DFT results

According to isotropic Eliashberg theory in PBEsol, Hf3N6NbTi2 (space group C2/m, No. 12) has a superconducting transition temperature from isotropic Eliashberg theory of 12.6 K.

At the isotropic Eliashberg theory in r2SCAN level, Mo7Nb9 (space group Pm-3m, No. 221) shows a superconducting transition temperature from isotropic Eliashberg theory of 0.0 K.